Calculated properties

We ran rMS-RPBEl on CuMn₂Ni₅ (I4/mmm, tetragonal) (remark: another spin order may be lower) and found that its total magnetic moment per formula unit is 9.99 μB.
When Cs₂Gd₂S₃Se (P3m1, trigonal) is calculated with r2SCAN+rVV10, the magnetic moment is 0.00 μB per formula unit.
We ran GAM on CoHfMnPt (Pmmm, orthorhombic) (remark: another spin order may be lower) and found that its net moment is 3.88 μB/formula unit.
We ran r2SCAN meta-GGA on ScNi4B (P6/mmm) and found that its magnetic moment per formula unit is 0.00 μB.
We ran DFT (PBEsol) on La₇Mg₂N₈ (P3̄m1, trigonal) and found that its total magnetic moment per formula unit is 0.00 μB.
We ran HSEsol on BaSm2CuO5 (Pnma) (remark: in its own antiferromagnetic order; 4f moments left out) and found that its magnetic moment is 0.00 μB per formula unit.
We ran r2SCAN+U+rVV10 on F₄NaTi (Pbcn, orthorhombic) and found that its magnetic moment per formula unit is 0.00 μB.
We ran r2SCAN+rVV10 on BeF₅Sb (Pnma, orthorhombic) and found that its total spin moment is 0.00 μB per formula unit.
We ran r2SCAN+rVV10 on Bi₄U₃ (I4̄3d, cubic) and found that its total spin moment is 0.00 μB/formula unit.
When AuFeP (P6̄2m, hexagonal) is calculated with DFT-LDA (remark: another spin order may be lower), the magnetic moment per formula unit is 2.52 μB.
When Ag₁₆Be₈SSi₈Te₃₁ (P1, triclinic) is calculated with HSEsol, the magnetic moment is 0.00 μB per formula unit.
We ran r2SCAN meta-GGA on CuFe (Cmme, orthorhombic) and found that its net moment is 0.00 μB/formula unit.
When oxide argyrodite BrLi₆O₅P is calculated with r2SCAN meta-GGA, the magnetic moment is 0.00 μB/formula unit.
We ran r2SCAN meta-GGA on YPd3B (Pm-3m) and found that its magnetic moment is 0.00 μB/formula unit.
When FePt₂ (I4/mmm, tetragonal) is calculated with HSE06 hybrid DFT, the total spin moment is 4.06 μB per formula unit.
We ran r2SCAN meta-GGA on MoNb₂W (Fm3̄m, cubic) and found that its total magnetic moment per formula unit is 0.00 μB.
We ran r2SCAN meta-GGA on AlAs₄Ca₃La (Pcca, orthorhombic) and found that its net moment is 0.00 μB per formula unit.
We ran PBEsol+SOC on FePt4Ni4 (I4/mmm) and found that its magnetic moment is 6.44 μB/formula unit.
When O₆Sc₃Y (Ia3̄, cubic) is calculated with DFT (PBEsol), the net magnetic moment is 0.00 μB/formula unit.
We ran DFT (PBEsol) on CrFeHgZn (P4mm, tetragonal) (remark: not the ground state) and found that its magnetic moment is 5.56 μB per formula unit.
When TaNbCu2Al2 (Amm2) is calculated with r2SCAN meta-GGA, the net magnetic moment is 0.00 μB per formula unit.
When Hf₂S₅SeV (Cm, monoclinic) is calculated with r2SCAN meta-GGA (remark: another spin order may be lower), the net moment is 1.00 μB/formula unit.
We ran revTPSS on Pd₅Sr₄Zn₃ (P6̄m2, hexagonal) and found that its total spin moment is 0.00 μB per formula unit.
We ran r2SCAN meta-GGA on Rb8Li8Mg7TiO16 (P1) and found that its net moment is 0.00 μB/formula unit.